Within DFT (r2SCAN), Sc4Bi2O in I4/mmm is found to have an O quadrupolar coupling magnitude of 1.94 MHz and a highest NQR transition frequency for O of 0.581 MHz.

Within r²SCAN+rVV10, the (001) face of Rb2AgAsS4 in P-1 (terminated by S over Rb) is found to have a scalar surface stress ½ Tr f (positive if tensile) of 0.2 N/m.

Ba4NbAs4 in P42/nmc was studied in r²SCAN+rVV10, where its μ_0M_s equals 0.035 T and its spin polarisation at the Fermi level equals 50 %.

Ti3PdN in Pm-3m was studied in G₀W₀@r²SCAN, where its excited-electron lifetime at 2 eV from one-shot GW equals 3.5 fs, its electron λ_inel (2 eV, G₀W₀) equals 0.7 nm, its electron λ_inel (5 eV, G₀W₀) equals 0.4 nm, its G0W0 quasiparticle lifetime of holes 2 eV below the Fermi level equals 3.3 fs and its inelastic mean free path (IMFP) of 2 eV holes from G₀W₀ equals 1.5 nm.

Within DFT (r2SCAN), WMo5 in P-3m1 is found to have a computed VBM–CBM gap of 0.00 eV.

Within DFT (r2SCAN), Y4MgRu3 in P4/mmm is found to have a heat of formation of -0.27 eV per atom.

K2BaMnV2O8 in P-3m1 was studied in r²SCAN+U shifted to the HSE06 gap, where its n_∞ equals 1.94, its clamped-ion dielectric permittivity ε(∞) equals 3.76, its n at 589 nm equals 1.99, its zero-frequency electronic birefringence Δn(0) equals 0.036, its Δn(589 nm) equals 0.033 and its Abbe number equals 26.

Within DFT (PBEsol), NbZn in P4/mmm is found to have an orientationally averaged ρλ figure of merit of 9.582 10⁻¹⁶ Ω m², a ρλ figure of merit for basal-plane transport of 7.495 10⁻¹⁶ Ω m², a c-axis resistivity–mean free path product of 21.62 10⁻¹⁶ Ω m², a ν_H of 0.310, a longitudinal wave velocity of the polycrystalline aggregate of 5.472 km s⁻¹ and a S-wave velocity of the polycrystalline material of 2.873 km s⁻¹.

spinel Y2MgSe4 was studied in DFT (r2SCAN), where its B_0 equals 56 GPa.

NiAs-type aluminum arsenide was studied in DFT (r2SCAN), where its magnetic moment equals 0.00 μ_B/atom.

Na2LiPuI6 in R3 was studied in r²SCAN+rVV10, where its m_e* in the ab plane equals 31 m_e and its c-axis electron effective mass equals 16 m_e.

ZrPt2Sn in P42/mmc was studied in MS1 (remark: doubtful: it includes the strain energy of another functional's geometry), where its heat of formation equals -0.72 eV per atom.

Within DFT-LDA, the (110) face of Ga2SnTe in I-42d (8.7-Å-thick slab) is found to have a surface ionization energy of 4.60 eV.

Within DFT (r2SCAN), CaSiTeO6 in P312 (calculated at 600 K) is found to have a phonon thermal conductivity of 6.3 W m⁻¹ K⁻¹, an isotopically pure lattice thermal conductivity of 6.3 W m⁻¹ K⁻¹, a lattice contribution to the thermal conductivity with 100 nm grains of 4.9 W m⁻¹ K⁻¹, a thermal diffusivity due to phonons of 2.0 mm²/s, a C_V per unit volume of 3.13 MJ/(m³ K) and a heat-capacity-weighted anharmonic phonon linewidth as a percentage of frequency of 2.0.

BaHOAt in C2/m was studied in hybrid DFT (HSE06), where its cell volume per atom equals 29.5 Å³ per atom.

BiCo4O8 in C2/m was studied in r²SCAN+U, where its elastic constant C44 equals 38.1 GPa, its elastic constant C55 equals 49.5 GPa, its elastic constant C66 equals 104 GPa, its elastic constant C15 equals 16.8 GPa, its elastic constant C25 equals -18.1 GPa and its elastic constant C35 equals 0.6 GPa.

Within DFT (r2SCAN), Pd4InGe in Pnma is found to have a magnetic moment of 0.00 μ_B/atom.

ScTl3C3 in P63/mmc was studied in PET-OMat-S (machine-learned potential), where its lowest ω_opt(Γ) (< 0 if imaginary) equals -160.1 cm-1.

Pb5Se4Te in R-3m (pressurized to 8 GPa) was studied in DFT (PBEsol), where its lowest ω_opt(Γ) (< 0 if imaginary) equals 42.92 cm-1.

SrGa2Te4 in Cccm was studied in DFT (r2SCAN), where its mass density equals 5.18 g/cm^3, its ΔE vs. competing phases equals -20 meV atom⁻¹ and its cohesive energy of the solid equals 3.26 eV per atom.

a cubic scandium trialuminide (100)/hexagonal molybdenum mononitride (10-10) stack was studied in r²SCAN+rVV10, where its work of separation equals 3.50 J/m2, its minimum atom–atom distance between film and substrate equals 1.97 Å and its work function of the film minus that of the substrate equals -0.693 eV.

CuAl5Se8 in C2 was studied in DFT (r2SCAN), where its B_0 equals 46 GPa.

Within MACE-MPA-0 (machine-learned potential), Cu5Ge in R32 is found to have a modulus of rigidity (Hill average) of 38.69 GPa, a polycrystalline Young's modulus (Hill) of 105.3 GPa, a stiffness matrix element C11 of 175.4 GPa, a stiffness matrix element C12 of 111.8 GPa, a stiffness matrix element C13 of 86.83 GPa and a stiffness matrix element C33 of 209.1 GPa.

Nb_Ti–F_O in anatase (titanium dioxide) was studied in hybrid DFT (HSE06), where its association energy for F_O⁺¹ + Nb_Ti⁺¹ ⇌ (F_O-Nb_Ti)⁺² (energy released on pairing) equals -0.20 eV.

ScPt5Si in P4/mmm was studied in DFT (r2SCAN), where its heat of formation equals -1.02 eV per atom.

Sr3MgGeN4 in Pnna (at 300 K) was studied in DFT (r2SCAN), where its median free path ℓ of the phonons that carry heat equals 41 nm, its median group speed of heat-conducting phonon modes equals 2.8 km s⁻¹ and its median relaxation time of heat-carrying phonons equals 13 ps.

Within hybrid DFT (HSE06), Te on Zn's site in Zn3TeS2 in Cc (site 4a at 0.04 0.4 0.03) is found to have a (+2/+1) thermodynamic transition level above the valence band edge of 0.51 eV, a (+2/+1) thermodynamic transition level below the conduction band edge of 2.07 eV, a (+1/0) thermodynamic transition level above the valence band edge of 1.01 eV, a donor ionization energy (+1/0) of 1.57 eV, an acceptor ionization energy (0/-1) of 1.76 eV and a (0/-1) thermodynamic transition level below the conduction band edge of 0.82 eV.

BaAlAs2O8 in P-3m1 was studied in MACE-MPA-0 (machine-learned potential), where its cell volume per atom equals 15.7 Å³ per atom.

Within hybrid DFT (HSE06), Ti on W's site in 2H-WS2 in P63/mmc is found to have a total spin moment for q = 0 of 0 Bohr magnetons, a total spin moment for q = -1 of 1 Bohr magnetons and a total spin moment for q = -2 of 0 Bohr magnetons.

Ba4Ru2WO12 in R3m was studied in r²SCAN shifted to the HSE06 gap, where its computed E_onset − E_g equals 0.25 eV, its E_onset (direct absorption, α = 10/μm) equals 2.28 eV, its linear absorption coefficient (direct transitions, 589 nm) equals 1.1 per μm and its theoretical maximum power conversion efficiency of a 0.5 μm thick solar cell from direct absorption equals 15.9 %.

AgGeP in R3m was studied in DFT (PBEsol), where its lowest ω_opt(Γ) (< 0 if imaginary) equals -33.68 cm-1.

Ca3BN3 in P4/mmm was studied in AFQMC on cohesion (against r²SCAN), where its change in cohesive energy on going from DFT to auxiliary-field QMC equals -0.20 eV per atom.